DFT results

Q: What does r2SCAN shifted to the HSE06 gap give for Cu$_2$PbO$_2$ (space group C2/c)?
A: The refractive index n for 589 nm light polarised at 29° to the c axis is 2.88, the refractive index at 589 nm for light polarized at 13° to a is 3.00 and the index of refraction for b-polarized light (589 nm) is 3.08.

Q: What does r2SCAN+rVV10 shifted to the HSE06 gap give for K$_2$CsBAs$_2$ (space group C2/c)?
A: The refractive index n for 589 nm light polarised at 42° to the c axis is 2.12, the index of refraction for b-polarized light (589 nm) is 2.13 and the refractive index at 589 nm for light polarized at 22° to a is 3.25.

Task: estimate the r2SCAN+rVV10 shifted to the HSE06 gap result for C$_8$H$_{12}$Cl$_2$N$_4$Zn (space group P$\bar{1}$).
Answer: refractive index at 589 nm for light polarized at 35° to a 1.61, refractive index at 589 nm in a direction 28° from the b axis 1.81 and refractive index n for 589 nm light polarised at 40° to the c axis 1.89

Q: What does r2SCAN shifted to the HSE06 gap with spin–orbit coupling give for BiCu2AlS4 (space group I-42m)?
A: The refractive index for 589 nm light polarised normal to the c axis is 2.75 and the refractive index for 589 nm light polarised parallel to the c-axis is 3.09.